When Ba₂Au₃Ga (space group Pmm2, orthorhombic) is calculated with DFT (PBEsol), the lowest optical phonon frequency at Γ (imaginary shown as negative) is 48.62 cm^-1.

When AgBC₄P₂N₂ (space group Cmm2, orthorhombic) is calculated with r2SCAN meta-GGA, the lowest optical phonon frequency at Γ (imaginary shown as negative) is -33.22 cm^-1, the direction-averaged optical dielectric constant is 3.015 and the direction-averaged n(0) is 1.736.

We ran r2SCAN meta-GGA on Na₃MnH₆ (space group R3̄, rhombohedral) and found that its lowest optical phonon frequency at Γ (imaginary shown as negative) is -46.48 cm^-1.

We ran PET-MAD-S 1.6 (machine-learned potential) on YAu₂Mg₂ (space group I4/mmm, tetragonal) and found that its lowest optical phonon frequency at Γ (imaginary shown as negative) is 72.05 cm^-1.

When Sb₂Se₂Te (space group R3̄m, rhombohedral) (uniaxial strain ε = -3% along [112̄0]) is calculated with rVV10, the lowest optical phonon frequency at Γ (imaginary shown as negative) is 38.02 cm^-1.

When Al₄Te₃SeAt₄ (space group P1, triclinic) (P = 2 GPa) is calculated with HSE06+D3, the lowest optical phonon frequency at Γ (imaginary shown as negative) is 26.60 cm^-1.

We ran DFT (PBEsol) on V₃Zn₆Al₂Ga (space group C2/m, monoclinic) (-2.25% (001) biaxial strain, out-of-plane dimension fixed) and found that its lowest optical phonon frequency at Γ (imaginary shown as negative) is 126.7 cm^-1.

We ran DFT (PBEsol) on LaZnGe₃ (space group I4̄m2, tetragonal) and found that its lowest optical phonon frequency at Γ (imaginary shown as negative) is 46.82 cm^-1.

We ran MACE-MPA-0 (machine-learned potential) on Au₃AlGa₂O₆ (space group C2/m, monoclinic) and found that its lowest optical phonon frequency at Γ (imaginary shown as negative) is 76.10 cm^-1.

When HgBr₃ (space group C2, monoclinic) is calculated with DFT (PBEsol), the lowest optical phonon frequency at Γ (imaginary shown as negative) is 14.21 cm^-1, the direction-averaged optical dielectric constant is 4.423 and the direction-averaged n(0) is 2.103.

When Na₄Be₄AsP₃ (space group I4mm, tetragonal) (P = 9 GPa) is calculated with DFT (PBEsol), the lowest optical phonon frequency at Γ (imaginary shown as negative) is 144.8 cm^-1, the direction-averaged optical dielectric constant is 7.678 and the direction-averaged n(0) is 2.771.

When RbHS (space group Cmcm, orthorhombic) (+2% (001) biaxial strain, out-of-plane dimension fixed) is calculated with r²SCAN+D3(BJ), the lowest optical phonon frequency at Γ (imaginary shown as negative) is 48.29 cm^-1, the direction-averaged optical dielectric constant is 2.693 and the direction-averaged n(0) is 1.641.

When V4Mo (space group R-3m) (at 8 GPa) is calculated with DFT (PBEsol), the lowest optical phonon frequency at Γ (imaginary shown as negative) is 220.6 cm^-1.

We ran DFT (PBEsol) on Ti₂CuPd₅ (space group I4/mmm, tetragonal) (-3.6% (001) biaxial strain, out-of-plane dimension fixed) and found that its lowest optical phonon frequency at Γ (imaginary shown as negative) is 95.17 cm^-1.

When Ba₂Au₄ZnGaIn₂ (space group C222, orthorhombic) is calculated with DFT (PBEsol), the lowest optical phonon frequency at Γ (imaginary shown as negative) is 21.60 cm^-1.

We ran DFT (PBEsol) on Sc₂AlP (space group Cmcm, orthorhombic) and found that its lowest optical phonon frequency at Γ (imaginary shown as negative) is 80.05 cm^-1.